Calculated properties

When LaPdZnGe2 (I-4m2) is calculated with DFT-PBEsol, the volume of the conventional unit cell (10 atoms) is 188.0 Å³ and the volume per atom is 18.80 Å³.
We ran DFT-PBE on YSrNaI6 (P-31c) and found that its volume of the conventional unit cell is 809.5 Å³ and its number of atoms in the cell is 18.
When 3R-InCuO2 is calculated with DFT-PBEsol, the volume of the conventional unit cell (hexagonal axes, Z = 3) is 162.8 Å³.
We ran DFT (r2SCAN) on Nb5W4 (I4/mmm) and found that its volume of the conventional unit cell (18 atoms) is 305.1 Å³ and its volume per atom is 16.95 Å³.
We ran hybrid DFT (HSE06) on GaCd2LiTe4 (I-42m) and found that its volume of the conventional unit cell is 523.4 Å³ and its number of atoms in the cell is 16.
When Mo5Nb (Cmmm) is calculated with DFT (r2SCAN), the volume of the conventional unit cell (Z = 2) is 191.8 Å³.
When GaNi2Co (P4/mmm) is calculated with r2SCAN+rVV10, the volume of the conventional unit cell is 44.84 Å³ and the number of atoms in the cell is 4.
When CdEuSrO2Cl2 (Cm) is calculated with DFT (r2SCAN), the volume of the conventional unit cell is 299.5 Å³, the number of formula units Z is 2 and the volume per atom is 21.39 Å³.
When AgSbTe2 (R-3m) is calculated with rSCAN, the volume of the conventional unit cell (hexagonal axes, Z = 3) is 340.7 Å³ and the volume per atom is 28.39 Å³.
We ran PBE+U on V2LuCs3O8 (P-3m1) and found that its volume of the conventional unit cell (14 atoms) is 273.0 Å³.
When Cu2GeS2Se (Imm2) is calculated with DFT-PBEsol, the volume of the conventional unit cell (Z = 2) is 227.3 Å³.
When RuSnYO6 (Pna21) is calculated with DFT (r2SCAN), the volume of the conventional unit cell (36 atoms) is 433.1 Å³ and the volume per atom is 12.03 Å³.
We ran PET-OMat-S (machine-learned potential) on Pt3IrGe4 (Pm) and found that its volume of the conventional unit cell (8 atoms) is 132.8 Å³ and its volume per atom is 16.60 Å³.
We ran DFT-PBE on InRbTe2 (I4/mcm) and found that its volume of the conventional unit cell is 618.0 Å³ and its number of formula units Z is 4.
We ran DFT (r2SCAN) on CeRuSi3 (I4mm) and found that its volume of the conventional unit cell (Z = 2) is 174.9 Å³.
When Sn2GaEu2Li (P3m1) is calculated with r2SCAN+rVV10, the volume of the conventional unit cell is 152.8 Å³, the number of formula units Z is 1 and the volume per atom is 25.47 Å³.
We ran vdW-DF-cx on NbSr2O4 (I4/mmm) and found that its volume of the conventional unit cell is 205.6 Å³ and its number of atoms in the cell is 14.
We ran DFT (r2SCAN) on MgGd2SiO6 (P21/c) and found that its volume of the conventional unit cell is 210.8 Å³, its number of formula units Z is 2 and its volume per atom is 10.54 Å³.
We ran DFT (r2SCAN) on Nb3K2CsO9 (P3m1) and found that its volume of the conventional unit cell is 205.6 Å³ and its number of formula units Z is 1.
We ran PET-OMAD-S (machine-learned potential) on VWN (P4/nmm) and found that its volume of the conventional unit cell (6 atoms) is 65.20 Å³.
When body-centered cubic Rb is calculated with BLYP (remark: doubtful: the pseudopotential, basis or grid may have caused an error), the volume of the conventional unit cell (2 atoms) is 155.4 Å³.
We ran r2SCANh on Ca17HgSb6B6O18 (P31m) and found that its volume of the conventional unit cell is 881.3 Å³ and its number of formula units Z is 1.
We ran DFT (r2SCAN) on VSe (P-6m2) and found that its volume of the conventional unit cell is 30.90 Å³, its number of atoms in the cell is 2 and its volume per atom is 15.45 Å³.
We ran DFT (LDA) on SnSe2 (I-42d) (remark: doubtful: it relaxed to a cell whose proportions differ from the given one's by over 8%) and found that its volume of the conventional unit cell (12 atoms) is 340.1 Å³.